First-principles data

| formula | symmetry | functional | result |
|---|---|---|---|
| tetragonal TlNi$_2$Se$_2$ | I4/mmm, no. 139 | MACE-MPA-0 (machine-learned potential) | cell volume (10 atoms) 202.2 Å³; volume per atom 20.22 Å³ |
| tetragonal SnSiGe$_2$ | P$\bar{4}$m2, no. 115 | PET-OMAD-S (machine-learned potential) | cell volume 98.53 Å³; number of formula units Z 1 |
| orthorhombic GaPSe$_4$ | C222$_1$, no. 20 | r2SCAN+rVV10 | cell volume (24 atoms) 613.2 Å³ |
| SrZn2N2 | P-3m1 | PET-OMAD-S (machine-learned potential) | cell volume 65.81 Å³; number of formula units Z 1 |
| trigonal Ge$_5$As$_2$Te$_8$ | P$\bar{3}$m1, no. 164 | r2SCAN+D4 | cell volume 404.1 Å³; number of atoms in the cell 15 |
| cubic GaLaO$_3$ | Pm$\bar{3}$m, no. 221 | vdW-DF-C09 | cell volume 58.62 Å³; number of formula units Z 1 |
| α-Pt$_3$Nb | - | r2SCAN | cell volume (Z = 2) 125.1 Å³; volume per atom 15.64 Å³ |
| ZrNb3O8 | Pmmm | PBEsol | cell volume 143.6 Å³; number of formula units Z 1 |
| tetragonal Ni$_{14}$MnCr | P4/mmm, no. 123 | r2SCAN | cell volume (16 atoms) 173.8 Å³; volume per atom 10.86 Å³ |
| cubic W$_2$PbO$_6$ | Fm$\bar{3}$m, no. 225 | r2SCAN | cell volume (Z = 4) 474.1 Å³ |
| rhombohedral Ir$_3$RuS$_8$ | R$\bar{3}$, no. 148 | PBEsol | cell volume (hexagonal axes, Z = 3) 539.7 Å³; volume per atom 14.99 Å³ |
| tetragonal Pd$_5$NbSi | P4/mmm, no. 123 | r2SCAN | cell volume (Z = 1) 107.0 Å³; volume per atom 15.28 Å³ |
| trigonal Al$_2$GaAs$_3$ | P3m1, no. 156 | BLYP | cell volume (Z = 1) 150.2 Å³; volume per atom 25.04 Å³ |
| Pb4SnS4Se | I4mm | r2SCAN | cell volume 536.0 Å³; number of formula units Z 2 |
| Y2OS2 | P4/nmm | HSE06+D3(BJ) | cell volume (Z = 2) 197.6 Å³; volume per atom 19.76 Å³ |
| Ag5Mg3 | C2/m | r2SCAN | cell volume (Z = 2) 284.5 Å³ |
| NiCO3 | R-3c | r2SCAN+rVV10 | cell volume (hexagonal axes, Z = 6) 264.3 Å³; volume per atom 8.810 Å³ |
| hexagonal FeMn$_4$Hf$_9$ | P6$_3$/mmc, no. 194 | PBE | cell volume (28 atoms) 497.0 Å³ |
| orthorhombic MgCa$_2$O$_3$ | Imm2, no. 44 | r2SCAN | cell volume (Z = 26) 1972 Å³; volume per atom 12.64 Å³ |
| CaIrSn3 | I4mm | LDA | cell volume (10 atoms) 242.5 Å³ |
| Zr2B2C | P63/mmc | PBEsol | cell volume 111.5 Å³; number of atoms in the cell 10 |
| rhombohedral MgSeO$_3$·6H$_2$O | R3, no. 146 | r2SCAN+rVV10 | cell volume (hexagonal axes, 69 atoms) 593.4 Å³; volume per atom 8.600 Å³ |
| monoclinic WTi$_4$ | P2$_1$/m, no. 11 | EAM (force field) | cell volume 174.3 Å³; number of formula units Z 2 |
| Dion–Jacobson Ta$_3$Ba$_2$CsO$_{10}$ | - | HSE06 | cell volume 250.4 Å³; number of atoms in the cell 16 |
| Al3BP4 | P-43m | r2SCAN | cell volume 144.7 Å³; number of atoms in the cell 8 |
| cubic V$_2$MnO$_4$ | Fd$\bar{3}$m, no. 227 | r2SCAN0 | cell volume 613.2 Å³; number of formula units Z 8; volume per atom 10.95 Å³ |
| hexagonal Ca | P6$_3$/mmc, no. 194 | CHGNet 0.3.0 (machine-learned potential) | cell volume (4 atoms) 168.8 Å³ |
| orthorhombic Au$_2$Hg$_3$S$_4$ | I222, no. 23 | r2SCAN | cell volume 459.7 Å³; number of atoms in the cell 18 |
| trigonal AlGaAg$_2$O$_4$ | P$\bar{3}$m1, no. 164 | SevenNet-l3i5 (machine-learned potential) | cell volume 95.64 Å³; number of atoms in the cell 8 |
| tetragonal Na$_6$GeSO$_8$ | I4$_1$/amd, no. 141 | PBEsol | cell volume (Z = 4) 948.1 Å³ |
| Hf3WN4 | Cmmm | r2SCAN | cell volume (Z = 2) 179.3 Å³ |
| In3GaAs4 | Pmm2 | PBEsol | cell volume (8 atoms) 214.0 Å³ |